First-principles data

We ran PBE on Co4GeSi3 (space group P2_1) and found that its unit cell volume is 180.1 Å³ and its number of atoms in the cell is 16. When CuV5 (space group Cmmm) is calculated with HSE06, the unit cell volume (Z = 2) is 154.8 Å³ and the volume per atom is 12.90 Å³. We ran PBEsol on Pd6RhPtMn (space group Cm) (remark: not the ground state) and found that its unit cell volume (18 atoms) is 257.8 Å³ and its volume per atom is 14.32 Å³. We ran r²SCAN on CsCl-type AgLi and found that its unit cell volume is 31.25 Å³, its number of formula units Z is 1 and its volume per atom is 15.63 Å³. We ran PBE on RbNaTiF6 (space group F-43m) and found that its unit cell volume is 615.2 Å³, its number of atoms in the cell is 36 and its volume per atom is 17.09 Å³. When B11 TiAg (space group P4/nmm) is calculated with vdW-DF3-opt2, the unit cell volume (Z = 2) is 67.72 Å³. When PdAg3 (space group Pm-3m) is calculated with EAM (force field), the unit cell volume (4 atoms) is 65.36 Å³. When Ge3Te2Se (space group P31m) is calculated with r2SCAN+D4, the unit cell volume (6 atoms) is 179.5 Å³ and the volume per atom is 29.91 Å³. We ran MACE-MPA-0 (machine-learned potential) on Zn4CdMgS2Se4 (space group P1) and found that its unit cell volume (12 atoms) is 287.7 Å³. We ran r²SCAN on Sr3InO (space group Pm-3m) and found that its unit cell volume (Z = 1) is 140.7 Å³ and its volume per atom is 28.14 Å³. When Hg2Cd2Te3S (space group P1) is calculated with HSE06, the unit cell volume is 261.9 Å³ and the number of formula units Z is 1. We ran r2SCAN+rVV10 on Th2CaN3F (space group Cmcm) and found that its unit cell volume (Z = 4) is 477.7 Å³ and its volume per atom is 17.06 Å³. When AlGaAg2S4 (space group I-4) is calculated with r²SCAN, the unit cell volume is 341.6 Å³ and the number of atoms in the cell is 16. When Al2CuPt3 (space group P4/mmm) is calculated with PBEsol, the unit cell volume is 83.18 Å³ and the number of atoms in the cell is 6. We ran r²SCAN on TlBCl4 (space group I41/amd) and found that its unit cell volume (24 atoms) is 704.6 Å³ and its volume per atom is 29.36 Å³. We ran LDA on Cs2FBr (space group P4/mmm) and found that its unit cell volume (Z = 1) is 144.6 Å³. We ran r²SCAN on Zr6CoSb2 (space group P-62m) and found that its unit cell volume (9 atoms) is 191.1 Å³. We ran HSE06 on In3Sb2 (space group P-3m1) and found that its unit cell volume is 154.3 Å³ and its number of formula units Z is 1. When Al3Ni2Ru3Ti2 (space group P4mm) is calculated with PBEsol, the unit cell volume (10 atoms) is 131.1 Å³. We ran HSEsol on Ag5Mg (space group P-62m) and found that its unit cell volume (6 atoms) is 102.4 Å³. We ran r²SCAN on Ca5Al2 (space group Ibam) and found that its unit cell volume (28 atoms) is 896.0 Å³. When ZrKF5 (space group P-1) is calculated with PBE0, the unit cell volume (Z = 6) is 586.3 Å³. We ran PBEsol on Ni9Co2As (space group P4/mmm) and found that its unit cell volume is 127.6 Å³, its number of atoms in the cell is 12 and its volume per atom is 10.63 Å³. We ran LDA on Mo8V (space group I4/mmm) and found that its unit cell volume is 267.1 Å³ and its number of formula units Z is 2.